At the r²SCAN + SOC level, La2FeRuAs2O2 (space group No. 115) shows an orbital moments (spins along c, Fe) of 0.027 μB and an orbital moments (spins along a, Fe) of 0.069 μB.
At the r²SCAN+rVV10 level, CrPS4 (space group No. 12) (300 K) shows a lattice thermal conductivity (a) of 18 W/(m K), a lattice thermal conductivity (b) of 12 W/(m K) and a lattice thermal conductivity (c) of 1.9 W/(m K).
At the r²SCAN + SOC level, electrons in the conduction band of CsCu2Cl3 (space group No. 63) shows a highest power factor over relaxation time (300 K) of 2.6 ×10¹⁰ W/(m K² s), a highest power factor over relaxation time (600 K) of 7.1 ×10¹⁰ W/(m K² s) and a highest power factor over relaxation time (900 K) of 12 ×10¹⁰ W/(m K² s).
According to DFT (r2SCAN), ordered GeSe0.2S0.8 (space group No. 12) has a percent change of axes for 1 percent of volume (a) of 0.33, a percent change of axes for 1 percent of volume (b) of 0.28 and a percent change of axes for 1 percent of volume (c) of 0.37.
According to TM, CaC4O4 (space group No. 141) (uniaxial [100] strain of +1.6%) has a mean electron effective mass of 2.23 electron masses.
According to DFT (r2SCAN), ZrRuGa (space group No. 189) has a reflectance (450 nm) of 51 %, a reflectance (550 nm) of 49 %, a reflectance (633 nm) of 45 % and a reflectance (650 nm) of 44 %.
According to hybrid DFT (HSE06), PtInSi (space group F-43m) has a density of states within about 0.2 eV of the Fermi level of 0.295 states/eV per atom and a mean Fermi velocity of 10.69 10⁵ m/s.
According to DFT (r2SCAN), BaSi2P2 (space group P42mc) (remark: signs depend on the cell's orientation) has a piezoelectric stress coefficient (e15) of -0.05 C/m², a piezoelectric stress coefficient (e31) of -0.01 C/m² and a piezoelectric stress coefficient (e33) of -0.03 C/m².